Simulation summary

r2SCAN+rVV10 predicts that Na₂GeS₃ (space group P1̄) has a total magnetic moment of 0.00 μB/formula unit.

r2SCAN gives Ag₂CoVO₄ (space group P2/c) (remark: another spin order may be lower) a total magnetic moment of 4.0 μB/formula unit.

r2SCAN predicts that In₄AsP₃ (space group P4̄3m) has a total magnetic moment of 0.00 μB/formula unit.

r2SCAN+rVV10 predicts that KMnThS₃ (space group Cmcm) has a total magnetic moment of 4.00 μB/formula unit.

AM05+U gives Cu₂CoSiO₅ (space group C2/m) (remark: other calculations of this phase find no net moment) a total magnetic moment of 5.03 μB/formula unit.

PBE predicts that BeCo₂S₄ (space group Fd3̄m) has a total magnetic moment of 0.00 μB/formula unit.

r2SCAN gives Ni₂₃OsSi₈ (space group P4/mmm) (remark: the magnetic order is undecided) a total magnetic moment of 3.15 μB/formula unit.

PBE+U predicts that CaCoSi₂O₆ pyroxene has a total magnetic moment of 0.00 μB/formula unit.

r2SCAN predicts that Be₂GeCN₄ (space group I4̄) has a total magnetic moment of 0.00 μB/formula unit.

PW91 gives YMn₆SnSi₃Ge₂ (space group P6̄m2) (remark: another spin order may be lower) a total magnetic moment of 11.37 μB/formula unit.

SOGGA predicts that TiMnAl₂ (space group P4/mmm) has a total magnetic moment of 2.60 μB/formula unit.

r2SCAN predicts that Nb₂VC₂ (space group R3̄m) has a total magnetic moment of 0.00 μB/formula unit.

r2SCAN predicts that Li₃HTeO₅ (space group P1̄) has a total magnetic moment of 0.00 μB/formula unit.

r2SCAN+rVV10 gives Nd₂BiN (space group P4/nmm) (remark: 4f moments left out) a total magnetic moment of 0.00 μB/formula unit.

r2SCAN predicts that LiNbO₃ (space group C2/m) has a total magnetic moment of 0.00 μB/formula unit.

r2SCAN gives Ca₂NF (space group R3̄m) a total magnetic moment of 0.00 μB/formula unit.